Simulation summary

NbTaCu6Te8 (P-4m2), at 600 kelvin; r2SCAN+rVV10; median mean free path of heat carriers 47 nm; median phonon group velocity (heat-carrying modes) 1.7 km/s; median τ of heat-carrying phonons 24 ps
MnZnSe2 (P3m1), at 300 kelvin; DFT-r2SCAN; median mean free path of heat carriers 92 nm; median phonon group velocity (heat-carrying modes) 2.0 km/s; median τ of heat-carrying phonons 46 ps
Ge2P2S6 (P2_1/c), at 300 kelvin; DFT-r2SCAN; median mean free path of heat carriers 34 nm; median phonon group velocity (heat-carrying modes) 2.2 km/s; median τ of heat-carrying phonons 15 ps
Sr6TeSe5 (C2/m), at 600 kelvin; r2SCAN+rVV10; median mean free path of heat carriers 17 nm; median phonon group velocity (heat-carrying modes) 2.1 km/s; median τ of heat-carrying phonons 7.8 ps